DFT results

Na2MnPd2O6 in C2/m by HSE06 hybrid DFT => theoretical Eg (direct) 1.13 eV